rVV10 gives SnNiCuAg in Pmmm a cell volume V of 63.17 Å³ and a number of atoms in the cell of 4.
r²SCAN+U+rVV10 gives TlMnBr3 in Pnma a unit-cell volume (Z = 4) of 566.2 Å³ and a volume per atom of 28.31 Å³.
HSE06 hybrid DFT gives Sc3Pd2Al4 in P-6 a cell volume (9 atoms) of 160.8 Å³.
r²SCAN+rVV10 predicts that Nd2N in R-3m has a cell volume (hexagonal axes, Z = 3) of 217.0 Å³.
PBEsol+D3(BJ) predicts that hexagonal lanthanum(III) oxide has a unit cell volume of 77.71 Å³ and a number of formula units Z of 1.
DFT (PBEsol) gives CdZnSSe in P3m1 a unit cell volume of 282.0 Å³ and a number of formula units Z of 3.
r²SCAN0 gives ZnAg$_2$GeS$_2$Se$_2$ in Fmm2 a unit cell volume (Z = 4) of 734.5 Å³.
r2SCAN meta-GGA predicts that W$_6$V$_5$Ti in Immm has a volume of the unit cell (Z = 2) of 351.4 Å³.
r2SCAN meta-GGA predicts that AlDyCO in P6$_3$mc has a cell volume V of 106.9 Å³ and a number of atoms in the cell of 8.
DFT-LDA predicts that jacutingaite (HgPt$_2$Se$_3$) has a unit cell volume (12 atoms) of 242.9 Å³.
PBE+U gives BiCo$_2$Ba$_5$O$_{10}$ in Cm a unit cell volume of 609.5 Å³ and a number of atoms in the cell of 36.
rev-vdW-DF2 predicts that ReMoS$_2$Te$_2$ in P$\bar{6}$m2 has a unit cell volume (6 atoms) of 132.1 Å³.
r2SCAN meta-GGA gives MnHgS$_2$ in R$\bar{3}$m a unit cell volume (hexagonal axes) of 265.4 Å³, a number of atoms in the cell of 12 and a volume per atom of 22.12 Å³.
r2SCAN meta-GGA gives LuLaSi$_2$ in Amm2 a volume of the conventional unit cell of 184.5 Å³, a number of formula units Z of 2 and a volume per atom of 23.07 Å³.
r²SCAN0 gives TlKS in P3m1 a unit cell volume (Z = 1) of 95.15 Å³.
r2SCAN meta-GGA gives Cd5S2SeTe2 in I-4m2 a cell volume V of 595.1 Å³ and a number of formula units Z of 2.